Calculated properties

compound  space group  theory  strongest infrared line [cm-1]  strongest infrared line's intensity [km/mol]  total infrared intensity [km/mol]  highest polar longitudinal frequency [cm-1]
trigonal Zn4MnS5  P3m1, #156  r2SCAN and HSE06  274  922  2637  349
monoclinic Sr3UO6  P21/c, #14  r2SCAN  483  1415  7435  660
monoclinic MnC6O2N6H8  C2/m, #12  r2SCAN+rVV10 and HSE06  2257  4641  11421  3434
NbOI3  C2  r2SCAN+rVV10 and r2SCAN  576  3700  4481  727
tetragonal Ba3Y2O6  I4/mmm, #139  r2SCAN  238  2386  8463  647
trigonal NaMn(SCN)3·3H2O  P-3, #147  r2SCAN+rVV10 and HSE06  2103  4371  12863  3707
KIrF6  R-3  r2SCAN and HSE06  622  751  1437  678
monoclinic Ca2TaWO6  P21/c, #14  r2SCAN+U and HSE06  554  1658  11268  717
tetragonal La2Fe2O3S2  I4/mmm, #139  r2SCAN and HSE06  309  2373  7609  561
rhombohedral BaSrBiSbO6  R3, #146  r2SCAN  322  2288  10306  681
orthorhombic AgBiSCl2  Cmcm, #63  r2SCAN  82  403  1436  310
rhombohedral Ag3AuO2  R-3m, #166  r2SCAN  551  711  1252  591
orthorhombic Nd2NCl3  Pbcn, #60  r2SCAN  410  1554  3637  569
triclinic BiCoO(AsO4)  P-1, #2  r2SCAN+U and HSE06  770  778  5642  879